Calculations on electrons in K2AuP (Cmcm) with r2SCAN+SOC (remark: The undoped crystal's own electrons and holes change the coefficient by 10 μV/K or more up to 10¹⁸ per cm³ at 900 K, and the second set's often at heavier doping and lower temperature too. Those values hang on the gap, and on giving electrons and holes the same relaxation time. r2SCAN usually makes a gap too narrow. HSE06 gives these bands a gap of 1.41 eV) yield a thermopower S with 1e+18 carriers/cm³ at 900 K of -534 μV K⁻¹, a thermopower S with 1e+19 carriers/cm³ at 900 K of -353 μV K⁻¹, a thermopower S with 1e+20 carriers/cm³ at 900 K of -178 μV K⁻¹ and a thermopower S with 1e+21 carriers/cm³ at 900 K of -73 μV K⁻¹.

With HSE06+SOC, we obtain for electrons in Ba2TiSe3S (Immm) a thermopower S with 1e+18 carriers/cm³ at 900 K of -129 μV K⁻¹, a thermopower S with 1e+19 carriers/cm³ at 900 K of -185 μV K⁻¹ and a thermopower S with 1e+20 carriers/cm³ at 900 K of -132 μV K⁻¹.

Calculations on holes in RbAsF6 (R-3) with HSE06+SOC (remark: The holes are so heavy that they may hop rather than move in bands, which the calculation assumes) yield a thermopower S with 1e+18 carriers/cm³ at 900 K of 942 μV K⁻¹, a thermopower S with 1e+19 carriers/cm³ at 900 K of 744 μV K⁻¹, a thermopower S with 1e+20 carriers/cm³ at 900 K of 545 μV K⁻¹ and a thermopower S with 1e+21 carriers/cm³ at 900 K of 346 μV K⁻¹.

Calculations on electrons in Ag2SiTe3 (Cc) with r2SCAN+SOC (remark: The undoped crystal's own electrons and holes change the coefficient by 10 μV/K or more up to 10¹⁹ per cm³ at 900 K, and the second set's often at heavier doping and lower temperature too. Those values hang on the gap, and on giving electrons and holes the same relaxation time. r2SCAN usually makes a gap too narrow. HSE06 gives these bands a gap of 0.94 eV) yield a thermopower S with 1e+18 carriers/cm³ at 900 K of -262 μV K⁻¹, a thermopower S with 1e+19 carriers/cm³ at 900 K of -332 μV K⁻¹, a thermopower S with 1e+20 carriers/cm³ at 900 K of -209 μV K⁻¹ and a thermopower S with 1e+21 carriers/cm³ at 900 K of -89 μV K⁻¹.

With HSE06+SOC, we obtain for CB electrons in příbramite (CuSbSe2) (Pnma) a thermopower S with 1e+18 carriers/cm³ at 900 K of -679 μV K⁻¹, a thermopower S with 1e+19 carriers/cm³ at 900 K of -524 μV K⁻¹, a thermopower S with 1e+20 carriers/cm³ at 900 K of -328 μV K⁻¹ and a thermopower S with 1e+21 carriers/cm³ at 900 K of -140 μV K⁻¹.

Calculations on holes in Y2Se3 (C2/m) with r2SCAN+SOC yield a thermopower S with 1e+18 carriers/cm³ at 900 K of 642 μV K⁻¹, a thermopower S with 1e+19 carriers/cm³ at 900 K of 444 μV K⁻¹, a thermopower S with 1e+20 carriers/cm³ at 900 K of 254 μV K⁻¹ and a thermopower S with 1e+21 carriers/cm³ at 900 K of 102 μV K⁻¹.

With HSE06+SOC, we obtain for holes in the valence band of Te (R-3) a thermopower S with 1e+18 carriers/cm³ at 900 K of 167 μV K⁻¹, a thermopower S with 1e+19 carriers/cm³ at 900 K of 476 μV K⁻¹, a thermopower S with 1e+20 carriers/cm³ at 900 K of 331 μV K⁻¹ and a thermopower S with 1e+21 carriers/cm³ at 900 K of 146 μV K⁻¹.

With r2SCAN+SOC, we obtain for holes in the valence band of barium zinc phosphide BaZn2P2 (I4/mmm) (remark: The undoped crystal's own electrons and holes change the coefficient by 10 μV/K or more up to 10¹⁸ per cm³ at 300 K, up to 10¹⁹ at 600 K and up to 10²⁰ at 900 K, and the second set's often at heavier doping and lower temperature too. Those values, of which some even have their sign reversed, hang on the gap, and on giving electrons and holes the same relaxation time. r2SCAN usually makes a gap too narrow. HSE06 gives these bands a gap of 0.53 eV) a thermopower S with 1e+18 carriers/cm³ at 900 K of -45 μV K⁻¹, a thermopower S with 1e+19 carriers/cm³ at 900 K of 7 μV K⁻¹, a thermopower S with 1e+20 carriers/cm³ at 900 K of 208 μV K⁻¹ and a thermopower S with 1e+21 carriers/cm³ at 900 K of 145 μV K⁻¹.

Calculations on holes in the valence band of coesite (SiO2) with HSE06+SOC yield a thermopower S with 1e+18 carriers/cm³ at 900 K of 825 μV K⁻¹, a thermopower S with 1e+19 carriers/cm³ at 900 K of 627 μV K⁻¹, a thermopower S with 1e+20 carriers/cm³ at 900 K of 429 μV K⁻¹ and a thermopower S with 1e+21 carriers/cm³ at 900 K of 235 μV K⁻¹.

Calculations on holes in the valence band of Ag3PS4 (P-43n) with r2SCAN+SOC (remark: The undoped crystal's own electrons and holes change the coefficient by 10 μV/K or more up to 10¹⁸ per cm³ at 900 K, and the second set's often at heavier doping and lower temperature too. Those values hang on the gap, and on giving electrons and holes the same relaxation time. r2SCAN usually makes a gap too narrow. HSE06 gives these bands a gap of 1.86 eV) yield a thermopower S with 1e+18 carriers/cm³ at 900 K of 743 μV K⁻¹, a thermopower S with 1e+19 carriers/cm³ at 900 K of 560 μV K⁻¹, a thermopower S with 1e+20 carriers/cm³ at 900 K of 362 μV K⁻¹ and a thermopower S with 1e+21 carriers/cm³ at 900 K of 169 μV K⁻¹.

Calculations on CB electrons in La2CN3Cl (Cmmm) with HSE06+SOC yield a thermopower S with 1e+18 carriers/cm³ at 900 K of -658 μV K⁻¹, a thermopower S with 1e+19 carriers/cm³ at 900 K of -460 μV K⁻¹, a thermopower S with 1e+20 carriers/cm³ at 900 K of -270 μV K⁻¹ and a thermopower S with 1e+21 carriers/cm³ at 900 K of -109 μV K⁻¹.

With HSE06+SOC, we obtain for CB electrons in β-VAg3O4 a thermopower S with 1e+18 carriers/cm³ at 900 K of -587 μV K⁻¹, a thermopower S with 1e+19 carriers/cm³ at 900 K of -389 μV K⁻¹, a thermopower S with 1e+20 carriers/cm³ at 900 K of -200 μV K⁻¹ and a thermopower S with 1e+21 carriers/cm³ at 900 K of -61 μV K⁻¹.

Calculations on holes in Cs2NaYCl6 (Fm-3m) with HSE06+SOC yield a thermopower S with 1e+18 carriers/cm³ at 900 K of 827 μV K⁻¹, a thermopower S with 1e+19 carriers/cm³ at 900 K of 629 μV K⁻¹, a thermopower S with 1e+20 carriers/cm³ at 900 K of 430 μV K⁻¹ and a thermopower S with 1e+21 carriers/cm³ at 900 K of 233 μV K⁻¹.

With r2SCAN+SOC, we obtain for holes in the valence band of In2Se2S (I4_1md) a thermopower S with 1e+18 carriers/cm³ at 900 K of 725 μV K⁻¹, a thermopower S with 1e+19 carriers/cm³ at 900 K of 527 μV K⁻¹, a thermopower S with 1e+20 carriers/cm³ at 900 K of 331 μV K⁻¹ and a thermopower S with 1e+21 carriers/cm³ at 900 K of 143 μV K⁻¹.

With r2SCAN+SOC, we obtain for holes in the valence band of ordered ZrSe0.5S1.5 (Pmn2_1) (remark: The undoped crystal's own electrons and holes change the coefficient by 10 μV/K or more up to 10¹⁸ per cm³ at 900 K, and the second set's often at heavier doping and lower temperature too. Those values hang on the gap, and on giving electrons and holes the same relaxation time. r2SCAN usually makes a gap too narrow. HSE06 gives these bands a gap of 1.45 eV) a thermopower S with 1e+18 carriers/cm³ at 900 K of 484 μV K⁻¹, a thermopower S with 1e+19 carriers/cm³ at 900 K of 497 μV K⁻¹, a thermopower S with 1e+20 carriers/cm³ at 900 K of 305 μV K⁻¹ and a thermopower S with 1e+21 carriers/cm³ at 900 K of 126 μV K⁻¹.

Calculations on holes in the valence band of chromium phosphide CrP2 (C2/m) with r2SCAN+SOC (remark: The undoped crystal's own electrons and holes change the coefficient by 10 μV/K or more up to 10²¹ per cm³ at 300 K, up to 10²¹ at 600 K and up to 10²¹ at 900 K, and the second set's often at heavier doping and lower temperature too. Those values hang on the overlap, and on giving electrons and holes the same relaxation time. r2SCAN can close a real gap. HSE06 gives these bands no gap) yield a thermopower S with 1e+18 carriers/cm³ at 900 K of 16 μV K⁻¹, a thermopower S with 1e+19 carriers/cm³ at 900 K of 16 μV K⁻¹, a thermopower S with 1e+20 carriers/cm³ at 900 K of 16 μV K⁻¹ and a thermopower S with 1e+21 carriers/cm³ at 900 K of 17 μV K⁻¹.